Simulation summary

When Cs3SrNi2F9 [P-3m1] is calculated with r2SCAN+U, the formation energy is -2.97 eV/atom.